DFT results

Compound	Symmetry	System	Method	Result	expt.
LaNi2Al5	Immm	-	DFT (PBE)	density 4.70 g/cm³; energy above competing phases -38 meV/atom; cohesive energy 4.47 eV/atom; states at Fermi level 0.34 per eV per atom	-
Rb2MgSiS4	I-42d, No. 122	-	r²SCAN+rVV10	density 3.00 g/cm³; energy above competing phases 84 meV/atom; cohesive energy 3.91 eV/atom	-
intermetallic Li2ThCd	Fm-3m, No. 225	-	r2SCAN meta-GGA	density 6.96 g/cm³; cohesive energy 2.49 eV/atom; states at Fermi level 0.256 per eV per atom	-
intermetallic Li2Ba	Fd-3m, No. 227	-	r2SCAN meta-GGA	density 2.35 g/cm³; cohesive energy 1.72 eV/atom; states at Fermi level 0.43 per eV per atom	-
intermetallic CsAu3	P6/mmm, No. 191	-	DFT (PBE)	density 8.70 g/cm³; energy above competing phases -15 meV/atom; cohesive energy 2.71 eV/atom; states at Fermi level 0.22 per eV per atom	-
praseodymium titanium antimonide (Pr3TiSb5)	P6_3/mcm, No. 193	-	r²SCAN+rVV10	density 7.38 g/cm³; energy above competing phases 25 meV/atom; states at Fermi level 0.35 per eV per atom	-
Ga2ZrI6	P-31m	-	rev-vdW-DF2	density 4.72 g/cm³; energy above competing phases 65 meV/atom	-
zinc iron titanium oxide (ZnFeTi2O6)	P1, No. 1	-	r²SCAN+U	density 4.95 g/cm³; energy above competing phases 7 meV/atom	-
LaRh3Pt2	P6/mmm	-	r2SCAN meta-GGA	density 12.97 g/cm³; energy above competing phases 24 meV/atom; cohesive energy 5.84 eV/atom; states at Fermi level 0.74 per eV per atom	-
lithium gold iodide (Li2AuI3)	P-42_1m, No. 113	-	r²SCAN+rVV10	density 5.01 g/cm³; energy above competing phases 30 meV/atom; cohesive energy 2.80 eV/atom	-
rubidium palladium chromium fluoride (RbPdCrF6)	F-43m, No. 216	-	DFT (PBE)	density 4.16 g/cm³; energy above competing phases 89 meV/atom; cohesive energy 3.89 eV/atom; states at Fermi level 0.94 per eV per atom	-
NaLi2MgF5	Cmcm	-	r2SCAN meta-GGA	density 2.87 g/cm³; cohesive energy 4.45 eV/atom	-
cesium zinc arsenide (CsZnAs)	P6_3/mmc, No. 194	-	r2SCAN meta-GGA	density 4.92 g/cm³; energy above competing phases -71 meV/atom; cohesive energy 2.24 eV/atom	-
zinc-blende CdSe	F-43m	-0.8% uniaxial strain along [001]	DFT (PBEsol)	density 5.636 g/cm³; mean distance to the nearest neighbour 2.636 Å; shortest distance from Se to its first shell of neighbours 2.636 Å; longest distance from Se to its first shell of neighbours 2.636 Å; mean transverse strain 0.339 %	unstrained CdSe (zinc blende, F-43m): density = 5.66 g/cm³
sodium bismuth oxide (NaBiO2)	Cc, No. 9	-	rev-vdW-DF2	density 7.05 g/cm³; energy above competing phases 31 meV/atom	-
scandium titanium iridium boride (Sc2TiIr5B2)	P4/mbm, No. 127	-	r2SCAN meta-GGA	density 13.67 g/cm³; energy above competing phases -30 meV/atom; cohesive energy 7.05 eV/atom; states at Fermi level 0.24 per eV per atom	-
Ba2CoMoO6	I4/mmm	-	r2SCAN meta-GGA	density 6.61 g/cm³; energy above competing phases 7 meV/atom; cohesive energy 5.65 eV/atom	-
silver(I) nitrate (AgNO3)	C2/c, No. 15	-	r²SCAN+rVV10	density 4.74 g/cm³; cohesive energy 3.62 eV/atom	AgNO3 (orthorhombic, Pbca): density = 4.35 g/cm³
RbSc(CO3)2	R-3, No. 148	-	r2SCAN meta-GGA	density 3.06 g/cm³; cohesive energy 5.97 eV/atom	-
tin niobium telluride (SnNb2Te4)	P2_1/c, No. 14	-	r²SCAN+rVV10	density 6.91 g/cm³; energy above competing phases -40 meV/atom; cohesive energy 4.38 eV/atom; states at Fermi level 0.03 per eV per atom	-
Ca3WO6	P21/c	-	r2SCAN meta-GGA	density 5.18 g/cm³; energy above competing phases 8 meV/atom; cohesive energy 6.19 eV/atom	-
intermetallic Ho3Cu4Sn4	C2/m, No. 12	-	r2SCAN meta-GGA	density 9.12 g/cm³; energy above competing phases 7 meV/atom; states at Fermi level 0.21 per eV per atom	-
potassium copper niobium sulfide (KCu2NbS4)	Ama2, No. 40	-	r2SCAN meta-GGA	density 3.41 g/cm³; energy above competing phases -8 meV/atom; cohesive energy 4.36 eV/atom	-
thorium iron silicide (ThFeSi)	I4_1md, No. 109	-	DFT (PBE)	density 8.94 g/cm³; energy above competing phases 130 meV/atom; cohesive energy 5.77 eV/atom; states at Fermi level 0.92 per eV per atom	-